First-principles data

HfPtAl (P6_3/mmc, hexagonal) by r²SCAN → cell volume V (6 atoms) 102.4 Å³
Ba2Ga3Ge (P-6m2) by r²SCAN → volume of the unit cell (Z = 1) 170.0 Å³
LaTaO4 (Cmc21) by r²SCAN → unit cell volume (Z = 4) 328.6 Å³, volume per atom 13.69 Å³
cubic stannous tungstate by r²SCAN → volume of the unit cell 398.9 Å³, number of atoms in the cell 24
PbPtS2Se2 (Imm2, orthorhombic) by r²SCAN → unit cell volume (24 atoms) 614.0 Å³
Hf2CuGe4 (Cmcm, orthorhombic) by r2SCAN+rVV10 → unit cell volume (Z = 4) 465.4 Å³, volume per atom 16.62 Å³
CaYB3C2 (Amm2, orthorhombic) by PBEsol → volume of the conventional unit cell 167.3 Å³, number of formula units Z 2
BaCrWO6 (C2) by r2SCAN+U → volume of the unit cell (18 atoms) 261.7 Å³, volume per atom 14.54 Å³
Ba2AgNiSb2 (P-6m2, hexagonal) by r²SCAN → unit cell volume 181.1 Å³, number of atoms in the cell 6
Nd6RuO12 (R-3, rhombohedral) by r²SCAN → cell volume (hexagonal axes, 57 atoms) 861.8 Å³, volume per atom 15.12 Å³
tetragonal cesium tin tribromide by HSE06 → unit-cell volume 397.8 Å³, number of formula units Z 2
HgI4 (C2/c, monoclinic) by r2SCAN+rVV10 → conventional cell volume 839.6 Å³, number of formula units Z 4
NbTeSe (P6_3mc, hexagonal) by r2SCAN+D4 → unit cell volume 151.2 Å³, number of formula units Z 2, volume per atom 25.20 Å³
Li4Cr3NiO8 (R-3m, rhombohedral) by PBEsol (remark: not the ground state) → unit cell volume (hexagonal axes) 409.9 Å³, number of atoms in the cell 48
FeO4 (I-42m, tetragonal) by LDA+U → unit cell volume (Z = 2) 114.2 Å³, volume per atom 11.42 Å³
LuCoC2 (Amm2, orthorhombic) by r2SCANh → unit-cell volume (8 atoms) 89.84 Å³
β-NaFeO2-type lithium selenogallate by PBE → unit cell volume (16 atoms) 386.1 Å³, volume per atom 24.13 Å³
hcp Pt (P63/mmc) by LDA → unit-cell volume (2 atoms) 29.79 Å³
ordered W0.5Mo0.5O3 (Pmc2_1, orthorhombic) by r2SCAN+rVV10 → conventional cell volume 196.6 Å³, number of atoms in the cell 16
Ba4CuAgSc2O8 (I4/mmm, tetragonal) by PBEsol → volume of the unit cell 595.1 Å³, number of atoms in the cell 32
Zr8Pt4Zn3Hg (Immm) by MACE-MPA-0 (machine-learned potential) → unit-cell volume 611.0 Å³, number of formula units Z 2
Ca17CuMo6O35F (P1, triclinic) by r²SCAN → cell volume V (Z = 1) 827.4 Å³
W2MoGe3Si3 (Cm, monoclinic) by PBE → cell volume V 261.6 Å³, number of atoms in the cell 18
BaMnRhP2 (I-4m2, tetragonal) by r2SCAN+rVV10 → unit cell volume (Z = 2) 189.2 Å³
LiCaBN2 (P4/nmm, tetragonal) by r2SCAN+rVV10 → volume of the unit cell 123.7 Å³, number of formula units Z 2
Rb2Au3Tl (Pmma, orthorhombic) by PBE → unit cell volume 374.4 Å³, number of atoms in the cell 12
ZnAl2Te4 (P-42m) by PET-OMAD-S (machine-learned potential) → conventional cell volume 208.1 Å³, number of atoms in the cell 7
NbWTi4Si2C8 (Pm, monoclinic) by HSE06 → unit cell volume (Z = 1) 197.4 Å³
Ca12Ga11Si12AsN36 (P1) by r²SCAN → unit-cell volume (Z = 1) 872.6 Å³
Ag12In2Sn (I4/m, tetragonal) by PET-OMat-S (machine-learned potential) → conventional cell volume (Z = 2) 566.7 Å³
SrAu3Ge (P4/nmm, tetragonal) by r²SCAN → cell volume (Z = 2) 221.4 Å³
Ni2GaSe2S (Cc) by r²SCAN → unit cell volume 472.6 Å³, number of formula units Z 4